r²SCAN predicts that U2RuC2 in I4/mmm has a conventional cell volume of 149.0 Å³, a number of atoms in the cell of 10 and a volume per atom of 14.90 Å³.
PET-OMat-S (machine-learned potential) predicts that TaPt2Ni in I-4m2 has a conventional cell volume (8 atoms) of 118.6 Å³.
PET-MAD-S 1.6+D3(BJ) (machine-learned potential) gives InAlO3 in Cc a conventional cell volume of 295.5 Å³, a number of atoms in the cell of 20 and a volume per atom of 14.77 Å³.
HSE06+D3 gives UAl3 in Pm-3m a conventional cell volume of 74.92 Å³, a number of atoms in the cell of 4 and a volume per atom of 18.73 Å³.
r²SCAN gives MgRu30Zn4Si in P-1 a conventional cell volume (Z = 2) of 977.0 Å³ and a volume per atom of 13.57 Å³.
mBEEF gives Ca2SnGeP4 in I-4 a conventional cell volume of 407.8 Å³ and a number of atoms in the cell of 16.
MACE-MPA-0 (machine-learned potential) gives MnCu3Fe6Al6 in C2 a conventional cell volume of 392.1 Å³ and a number of formula units Z of 2.
r²SCAN predicts that Pt3Rh in Cmmm has a conventional cell volume (8 atoms) of 119.3 Å³.
GGA-PBEsol gives Ag2CdSiSe2S2 in Pc a conventional cell volume of 370.3 Å³ and a number of formula units Z of 2.
optPBE-vdW predicts that Y3Sc3RhPb2 in P-62m has a conventional cell volume of 231.1 Å³ and a number of atoms in the cell of 9.
GGA-PBEsol predicts that C14 NbMn2 has a conventional cell volume of 152.3 Å³, a number of atoms in the cell of 12 and a volume per atom of 12.69 Å³.
PET-OMat-S (machine-learned potential) gives Mg2TaCu in I4/mmm a conventional cell volume of 279.0 Å³ and a number of formula units Z of 4.
r2SCAN+rVV10 predicts that Ba3Pt2 in P-3m1 has a conventional cell volume of 197.5 Å³ and a number of formula units Z of 1.
GGA-PBEsol predicts that TiAu2 in I4/mmm has a conventional cell volume of 98.53 Å³ and a number of formula units Z of 2.
MACE-MPA-0 (machine-learned potential) gives Li2PtGa in F-43m a conventional cell volume (16 atoms) of 224.7 Å³.
r2SCAN+SOC predicts that Ir2RhAg in Pmm2 has a conventional cell volume (Z = 1) of 59.11 Å³.
PET-OMAD-S+D3(BJ) (machine-learned potential) predicts that ScBi2SbTe6 in R3m has a conventional cell volume (hexagonal axes) of 896.0 Å³ and a number of formula units Z of 3.
HSE predicts that BeBrF in P2_12_12_1 has a conventional cell volume (12 atoms) of 232.3 Å³.
r²SCAN predicts that Mg4SnTe5 in I4/mmm has a conventional cell volume of 553.7 Å³ and a number of atoms in the cell of 20.
PET-OMat-S (machine-learned potential) predicts that half-Heusler YNiBi has a conventional cell volume of 273.0 Å³ and a number of atoms in the cell of 12.
PBEsol+D3(BJ) predicts that RbNaH2O2 in Pm has a conventional cell volume of 87.50 Å³ and a number of formula units Z of 1.
r²SCAN predicts that TlPbGaF6 in P3 has a conventional cell volume (Z = 1) of 141.0 Å³ and a volume per atom of 15.67 Å³.
HSE03 gives YCo2As2 in I4/mmm a conventional cell volume (Z = 2) of 156.4 Å³.
MACE-MPA-0 (machine-learned potential) gives Mg5Ir6Al in Immm a conventional cell volume (Z = 2) of 359.0 Å³ and a volume per atom of 14.96 Å³.